| crystal | space group | method | result |
|---|---|---|---|
| InGaS2 | R3m | PBE+D3(BJ) | cell volume V (hexagonal axes) 284.0 Å³; number of formula units Z 3 |
| C20H17ClN2O4 | P1, triclinic | rVV10 | cell volume V 425.0 Å³; number of atoms in the cell 44 |
| La3P2S | I4/mmm, tetragonal | r2SCAN | cell volume V (12 atoms) 325.2 Å³; volume per atom 27.10 Å³ |
| C11H18N6 | P-1, triclinic | r2SCAN+rVV10 | cell volume V (70 atoms) 546.0 Å³; volume per atom 7.800 Å³ |
| ordered Ta0.5Nb0.5O2 | I41md, tetragonal | PET-OMat-S (machine-learned potential) | cell volume V (24 atoms) 292.6 Å³; volume per atom 12.19 Å³ |
| La2NiLiSn4 | Amm2, orthorhombic | PBEsol | cell volume V 376.6 Å³; number of atoms in the cell 16 |
| SrMo8O12 | P4/mnc, tetragonal | r2SCAN | cell volume V 523.3 Å³; number of atoms in the cell 42 |
| In2AgZn | Pm, monoclinic | PET-OMAD-S (machine-learned potential) | cell volume V (Z = 1) 80.95 Å³ |
| Ba3MgNp2O9 | C2, monoclinic | r2SCAN+U | cell volume V 465.0 Å³; number of formula units Z 2 |
| La3Cu2S6 | I4/mmm, tetragonal | r2SCAN | cell volume V 477.6 Å³; number of formula units Z 2 |
| tellurium dioxide | Pnma, orthorhombic | r2SCAN+rVV10 | cell volume V (12 atoms) 169.8 Å³; volume per atom 14.15 Å³ |
| ammonium fluorotitanate | P-3m1, trigonal | r2SCAN+rVV10 | cell volume V 137.4 Å³; number of atoms in the cell 17; volume per atom 8.080 Å³ |
| NbPd12Cu6 | R-3, rhombohedral | r2SCAN | cell volume V (hexagonal axes, Z = 3) 800.9 Å³; volume per atom 14.05 Å³ |
| AlIn3O4F4 | P3m1 | SevenNet-0 (machine-learned potential) | cell volume V 178.8 Å³; number of atoms in the cell 12 |
| KSeH | R3m | HSE06+D3 | cell volume V (hexagonal axes) 215.3 Å³; number of formula units Z 3 |
| Ag2Ni3Sn2 | C2/m | PBEsol | cell volume V (14 atoms) 233.2 Å³; volume per atom 16.65 Å³ |
| RhNb3S6 | P-1, triclinic | r2SCAN | cell volume V (10 atoms) 178.9 Å³; volume per atom 17.89 Å³ |
| Cd2SSe | P3m1, trigonal | PBE | cell volume V 110.8 Å³; number of formula units Z 1 |
| ZnIn2SnN4 | Pmn21, orthorhombic | r2SCAN | cell volume V (Z = 2) 232.2 Å³ |
| Zr2TaC3 | P-3m1 | PBEsol | cell volume V 72.35 Å³; number of formula units Z 1 |
| CoV2Se4 | C2/m | r2SCAN | cell volume V 264.5 Å³; number of formula units Z 2 |
| ordered Pt5Si0.5Ge0.5 | P-1, triclinic | HSE12 | cell volume V (12 atoms) 181.9 Å³ |
| ZrW3SSe7 | Cm, monoclinic | rev-vdW-DF2 | cell volume V 516.3 Å³; number of formula units Z 2 |
| Ti9S28 | P321, trigonal | r2SCAN+rVV10 | cell volume V (Z = 1) 777.0 Å³ |
| YNbO4 | P21 | PBEsol | cell volume V 141.0 Å³; number of atoms in the cell 12 |
| YRh2Si2 | I4/mmm, tetragonal | r2SCAN | cell volume V (Z = 2) 162.6 Å³ |
| FeB-type TiSi | Pnma | PBEsol | cell volume V 116.4 Å³; number of atoms in the cell 8; volume per atom 14.54 Å³ |
| ordered Ba0.5Sr0.5ZrO3 | P4/mmm, tetragonal | PBEsol | cell volume V (10 atoms) 143.7 Å³; volume per atom 14.37 Å³ |
| zirconium mononitride | P63/mmc, hexagonal | r2SCAN | cell volume V (8 atoms) 96.64 Å³ |
| AgBiI4 | P2/m | r2SCAN+rVV10 | cell volume V 224.8 Å³; number of atoms in the cell 6 |
| V5S2 | I4/mmm, tetragonal | vdW-DF3-opt1 | cell volume V (14 atoms) 191.4 Å³ |
| Fe2PdS4 | Cmmm, orthorhombic | r2SCAN+rVV10 | cell volume V 486.4 Å³; number of formula units Z 4 |